{"compound": "niobium metal (Nb)", "system": "at 4 GPa", "method": "PET-OMAD-S (machine-learned potential)", "mean coefficient of linear thermal expansion at T = 300 K [10⁻⁶/K]": 8.345, "Grüneisen constant γ at 300 K": 1.734, "heat capacity at constant pressure (300 K) [J/(mol K)]": 24.23, "entropy at 298.15 K [J/(mol K)]": 36.28, "measured": "Nb (Im-3m) at ambient pressure: linear thermal expansion coefficient 7.2 10⁻⁶/K, standard entropy 36.54 J/(mol K) (298 K); Nb (bcc, Im-3m) at ambient pressure: Grüneisen parameter 1.6 (293 K), heat capacity 24.6 J/(mol K)"}
{"compound": "AuCu3-type Tl3La", "method": "PBEsol", "lowest zone-centre optic mode frequency (negative when imaginary) [cm⁻¹]": 58.28, "mean coefficient of linear thermal expansion at T = 300 K [10⁻⁶/K]": 18.94, "Grüneisen constant γ at 300 K": 2.044, "heat capacity at constant pressure (300 K) [J/(mol K)]": 103.80, "entropy at 298.15 K [J/(mol K)]": 217.12}